Computed values

## La4Pt3Te (P63/mmc)
r²SCAN results
colour CIELAB (L*): 68
colour CIELAB (a*): 32
colour CIELAB (b*): 15
colour CIELAB (C*): 35

## MgZr<sub>12</sub>Al<sub>3</sub> (P4/mmm)
r²SCAN results
colour CIELAB (L*): 80
colour CIELAB (a*): -2
colour CIELAB (b*): 2
colour CIELAB (C*): 3

## Ag<sub>2</sub>AuSb (P4/mmm)
r²SCAN results
colour CIELAB (L*): 85
colour CIELAB (a*): 0.00
colour CIELAB (b*): 4
colour CIELAB (C*): 4

## PrNi (Cmcm)
r²SCAN results
colour CIELAB (L*): 82
colour CIELAB (a*): -2
colour CIELAB (b*): 0.00
colour CIELAB (C*): 2

## ScCo<sub>2</sub>NiB (P4/mmm)
r²SCAN results
colour CIELAB (L*): 78
colour CIELAB (a*): -2
colour CIELAB (b*): 5
colour CIELAB (C*): 6

## La<sub>3</sub>Pd<sub>2</sub>Au (R-3c)
r²SCAN results
colour CIELAB (L*): 79
colour CIELAB (a*): 5
colour CIELAB (b*): 14
colour CIELAB (C*): 15

## C15b ZrCu<sub>5</sub>
r²SCAN results
colour CIELAB (L*): 81
colour CIELAB (a*): 3
colour CIELAB (b*): 3
colour CIELAB (C*): 4

## TaSb<sub>3</sub>S<sub>8</sub> (R-3m)
r²SCAN+rVV10 results
colour CIELAB (L*): 56
colour CIELAB (a*): 4
colour CIELAB (b*): -6
colour CIELAB (C*): 7

## La<sub>3</sub>Mg<sub>3</sub>PdIn<sub>2</sub> (P-62m)
r²SCAN results
colour CIELAB (L*): 81
colour CIELAB (a*): -1
colour CIELAB (b*): 5
colour CIELAB (C*): 5

## YPt5Al2 (I4/mmm)
r²SCAN results
colour CIELAB (L*): 77
colour CIELAB (a*): 0.00
colour CIELAB (b*): -2
colour CIELAB (C*): 2

## TaAgZn<sub>2</sub> (P4/mmm)
r²SCAN results
colour CIELAB (L*): 76
colour CIELAB (a*): 2
colour CIELAB (b*): 8
colour CIELAB (C*): 8

## Ba<sub>3</sub>Cu<sub>2</sub>Zn<sub>2</sub>Sb<sub>4</sub> (P-3m1)
r²SCAN+rVV10 results
colour CIELAB (L*): 72
colour CIELAB (a*): 3
colour CIELAB (b*): 4
colour CIELAB (C*): 5